Computed values

compound & space group & theory & result \\
\hline
Ta$_{3}$W$_{3}$Al$_{2}$C$_{4}$ & No. 164 & DFT (PBE) & volume of the conventional unit cell (12 atoms) 155.4 Å³ \\
Sr2Sn2V4WMoO22 & P1 & r2SCAN meta-GGA & unit cell volume 469.4 Å³; number of formula units Z 1 \\
Nb$_{3}$Co & No. 223 & BEEF-vdW & conventional cell volume 131.2 Å³; number of formula units Z 2 \\
Cs$_{4}$Ag$_{2}$AsP & No. 38 & MACE-MPA-0+D3(BJ) (machine-learned potential) & cell volume V 547.5 Å³; number of formula units Z 2; volume per atom 34.22 Å³ \\